Simulation summary

r2SCAN gives Ta3HfIn3Ba5O18 (No. 156) a unit cell volume of 445.2 Å³, a number of atoms in the cell of 30 and a volume per atom of 14.84 Å³.
r2SCAN+U+rVV10 gives VMnBiO5 (No. 2) a volume of the conventional unit cell of 220.2 Å³ and a number of atoms in the cell of 16.
AM05 predicts that Sc3P2Se (No. 71) has a unit cell volume of 224.4 Å³ and a number of formula units Z of 2.
SevenNet-0+D3(BJ) (machine-learned potential) gives Zr3HfBr8 (No. 160) a volume of the conventional unit cell (hexagonal axes) of 920.5 Å³ and a number of formula units Z of 3.
SCAN+rVV10 predicts that PdCoY2C (No. 123) has a cell volume V (Z = 1) of 86.81 Å³.
r2SCAN predicts that double perovskite barium indium tantalate has a volume of the conventional unit cell (40 atoms) of 574.7 Å³ and a volume per atom of 14.37 Å³.
r2SCAN gives OsTeSe (Pmn21) a unit cell volume of 125.4 Å³ and a number of atoms in the cell of 6.
rev-vdW-DF2 predicts that BiTlF4 (No. 11) has a cell volume V (12 atoms) of 221.9 Å³ and a volume per atom of 18.49 Å³.
PBEsol gives lithium scandium tetrafluoride (No. 166) a cell volume (hexagonal axes, Z = 3) of 198.7 Å³.
r2SCAN predicts that PtSrO3 (No. 185) has a cell volume of 420.0 Å³ and a number of atoms in the cell of 30.
r2SCAN predicts that Sn6Ir7Zr4 (No. 229) has a cell volume of 627.6 Å³ and a number of formula units Z of 2.
HSE06 predicts that PdSrF4 (No. 140) has a cell volume V of 367.7 Å³ and a number of formula units Z of 4.
r2SCAN predicts that CuNi3Co6 (No. 38) has a volume of the conventional unit cell (Z = 2) of 214.5 Å³.
HSE06 gives LaSrO2F (No. 156) a cell volume (5 atoms) of 84.95 Å³ and a volume per atom of 16.99 Å³.
GFN1-xTB (tight binding) gives TaW3S4Se4 (No. 156) a unit cell volume (Z = 1) of 212.9 Å³.
r2SCAN predicts that NiBa4P (No. 10) has a unit cell volume (Z = 1) of 286.1 Å³.